Computed values

crystal	symmetry	functional	result
Al3GaAs4	P3m1	GFN1-xTB (tight binding)	unit cell volume (8 atoms) 177.8 Å³
rhombohedral AgBiSe2	R-3m	r2SCAN+rVV10	unit cell volume (hexagonal axes) 292.7 Å³; number of formula units Z 3
In5Ga3P8	C2/m	PBEsol	unit cell volume 603.4 Å³; number of formula units Z 2
Mg4LaZn	P4/mmm	r2SCAN+rVV10	unit cell volume (6 atoms) 138.2 Å³